CsRb2KS2 [P-4m2] was studied in rSCAN (remark: doubtful: it includes the strain energy of another functional's geometry), where its excess enthalpy over a mechanical mixture of P-4m2 Rb3KS2 and P-4m2 Cs3KS2 equals 2.527 meV per atom.